At the r²SCAN+rVV10 with HSE06 band edges level, a substitutional N impurity at the S site in wurtzite CdS (space group P63mc, hexagonal) (under the most favorable growth conditions for the defect) shows a formation energy at the VBM for charge state +3 of 3.29 eV, a formation energy at the VBM for charge state +2 of 2.94 eV, a formation energy at the VBM for charge state 0 of 3.45 eV and a formation energy at the VBM for charge state -1 of 4.09 eV.
At the r²SCAN with HSE06 band edges level, S on O's site in β-Mg2P2O7 (space group C2/m) (site 8j at 0.23 0.15 0.22, in the growth that favours it most) (remark: further charges may be stable) shows a formation energy at the VBM for charge state +2 of -2.04 eV, a formation energy at the VBM for charge state +1 of -0.64 eV and a formation energy at the VBM for charge state 0 of 1.10 eV.
According to r²SCAN with HSE06 band edges, N on O's site in K2SrP4O12 (space group I-4) (site 8g at 0.05 0.8 0.57, in the growth that favours it most) has a formation energy at the VBM for charge state +1 of 1.61 eV, a formation energy at the VBM for charge state 0 of 2.19 eV and a formation energy at the VBM for charge state -1 of 5.05 eV.
According to r²SCAN with HSE06 band edges, Li on Sr's site in SrY2Si3O10 (space group P-1) (in the growth that favours it most) (remark: further charges may be stable) has a formation energy at the VBM for charge state 0 of 1.87 eV and a formation energy at the VBM for charge state -1 of 3.68 eV.
According to r²SCAN with HSE06 band edges, interstitial Li in BeTe (space group F-43m) (in the growth that favours it most) has a formation energy at the VBM for charge state +1 of -0.04 eV and a formation energy at the VBM for charge state 0 of 2.58 eV.
According to r²SCAN+rVV10 with HSE06 band edges, a vacant P site in PtP2S6 (space group C2, monoclinic) (under the most favorable growth conditions for the defect) has a formation energy at the VBM for charge state +1 of 1.31 eV and a formation energy at the VBM for charge state 0 of 1.30 eV.
At the r²SCAN with HSE06 band edges level, a vacant In site in InGaN2 (space group I-42d, tetragonal) (atomic chemical potentials pinned by the products of host decomposition) (remark: further charges may be stable) shows a formation energy at the VBM for charge state +3 of 3.62 eV, a formation energy at the VBM for charge state +2 of 4.56 eV, a formation energy at the VBM for charge state +1 of 5.54 eV, a formation energy at the VBM for charge state -1 of 7.26 eV, a formation energy at the VBM for charge state -2 of 8.98 eV and a formation energy at the VBM for charge state -3 of 10.84 eV.
At the r²SCAN+rVV10 with HSE06 band edges level, a substitutional Sb impurity at the Se site in SrTeSe2 (space group Pm, monoclinic) (2c site at fractional coordinates (-0.01, 0.25, 0.65), growth optimized for forming this defect) (remark: further charges may be stable) shows a formation energy at the VBM for charge state -1 of 2.18 eV.
At the r²SCAN with HSE06 band edges level, a substitutional Li impurity at the Pb site in 4BS (Pb5O4(SO4)) (4e site at (0.38, 0.06, 0.62), most favorable growth conditions for the defect) (remark: further charges may be stable) shows a formation energy at the VBM for charge state +1 of 1.83 eV, a formation energy at the VBM for charge state 0 of 1.66 eV and a formation energy at the VBM for charge state -1 of 2.39 eV.
According to r²SCAN+rVV10 with HSE06 band edges, a substitutional Sb impurity at the Sn site in Zn2Sn2As3P (space group C2, monoclinic) (under the most favorable growth conditions for the defect) has a formation energy at the VBM for charge state +1 of 0.43 eV, a formation energy at the VBM for charge state 0 of 1.35 eV and a formation energy at the VBM for charge state -1 of 2.63 eV.
At the r²SCAN with HSE06 band edges level, Sn on In's site in Mg2InSbN4 (space group Pmn21) (in equilibrium with the phases into which the crystal would decompose) shows a formation energy at the VBM for charge state +1 of -1.58 eV and a formation energy at the VBM for charge state 0 of 0.63 eV.
According to r²SCAN+rVV10 with HSE06 band edges, the H interstitial in Sr4As2O (space group I4/mmm, tetragonal) (under the most favorable growth conditions for the defect) has a formation energy at the VBM for charge state +1 of 0.34 eV and a formation energy at the VBM for charge state -1 of 2.08 eV.
At the r²SCAN+rVV10 with HSE06 band edges level, a vacant Hf site in 1T-HfS2 (space group P-3m1, trigonal) (under the most favorable growth conditions for the defect) shows a formation energy at the VBM for charge state -4 of 8.45 eV.
According to r²SCAN with HSE06 band edges, a vacant Y site in RbYO2 (space group R-3m, rhombohedral) (under the most favorable growth conditions for the defect) has a formation energy at the VBM for charge state +1 of 4.29 eV, a formation energy at the VBM for charge state 0 of 5.25 eV, a formation energy at the VBM for charge state -2 of 7.27 eV and a formation energy at the VBM for charge state -3 of 9.35 eV.
According to r²SCAN with HSE06 band edges, a substitutional O impurity at the P site in Ga3AlP4 (space group I-42m, tetragonal) (under the most favorable growth conditions for the defect) has a formation energy at the VBM for charge state +1 of 2.05 eV, a formation energy at the VBM for charge state 0 of 3.42 eV and a formation energy at the VBM for charge state -1 of 5.00 eV.
At the r²SCAN with HSE06 band edges level, interstitial Tm in Tm3B5O12 (space group Pmna) (in the growth that favours it most) shows a formation energy at the VBM for charge state +3 of -5.96 eV, a formation energy at the VBM for charge state +1 of 4.35 eV, a formation energy at the VBM for charge state 0 of 10.21 eV, a formation energy at the VBM for charge state -1 of 16.70 eV and a formation energy at the VBM for charge state -2 of 23.91 eV.
At the r²SCAN with HSE06 band edges level, S vacancy in In6S7 (space group P21/m) (site 2e at 0.24 0.25 0.23, in the growth that favours it most) (remark: further charges may be stable) shows a formation energy at the VBM for charge state +2 of 0.95 eV, a formation energy at the VBM for charge state +1 of 1.53 eV, a formation energy at the VBM for charge state 0 of 1.29 eV and a formation energy at the VBM for charge state -2 of 2.69 eV.
At the r²SCAN+rVV10 with HSE06 band edges level, the H interstitial in CdI2-type SnSe2 (under the most favorable growth conditions for the defect) shows a formation energy at the VBM for charge state +1 of 0.17 eV and a formation energy at the VBM for charge state 0 of 1.45 eV.
According to r²SCAN with HSE06 band edges, a substitutional N impurity at the O site in Pr5Si2O8(SeO3)3F (space group P-1, triclinic) (2i site at (0.36, 0.67, 0.09), under the growth conditions most favorable for the defect) has a formation energy at the VBM for charge state +1 of 2.24 eV, a formation energy at the VBM for charge state 0 of 3.93 eV and a formation energy at the VBM for charge state -1 of 5.92 eV.
At the r²SCAN with HSE06 band edges level, Ag on Zn's site in AgZnPS4 (space group Pna21) (in the growth that favours it most) (remark: further charges may be stable) shows a formation energy at the VBM for charge state +1 of 1.01 eV, a formation energy at the VBM for charge state -1 of 1.38 eV and a formation energy at the VBM for charge state -2 of 4.64 eV.
At the r²SCAN with HSE06 band edges level, As vacancy in Ca3Cu2Zn2As4 (space group P-3m1) (site 2d at 1/3 2/3 0.39, in the growth that favours it most) (remark: further charges may be stable) shows a formation energy at the VBM for charge state +1 of 2.13 eV, a formation energy at the VBM for charge state 0 of 2.34 eV and a formation energy at the VBM for charge state -1 of 2.74 eV.
According to r²SCAN with HSE06 band edges, a native S interstitial in AgInS2 (space group R-3m, rhombohedral) (under the most favorable growth conditions for the defect) (remark: further charges may be stable) has a formation energy at the VBM for charge state 0 of 0.82 eV.
According to r²SCAN with HSE06 band edges, the H interstitial in MgCN2 (space group R-3m, rhombohedral) (under the most favorable growth conditions for the defect) has a formation energy at the VBM for charge state +1 of 0.10 eV, a formation energy at the VBM for charge state 0 of 3.05 eV and a formation energy at the VBM for charge state -1 of 5.15 eV.
According to r²SCAN+rVV10 with HSE06 band edges, a vacant Se site in Mg5Te4Se (space group P3m1, trigonal) (Wyckoff position 1b at (1/3, 2/3, 0.02), growth conditions that minimize the defect formation energy) has a formation energy at the VBM for charge state +2 of -1.61 eV, a formation energy at the VBM for charge state +1 of 0.11 eV, a formation energy at the VBM for charge state 0 of 1.46 eV, a formation energy at the VBM for charge state -1 of 4.30 eV and a formation energy at the VBM for charge state -2 of 7.49 eV.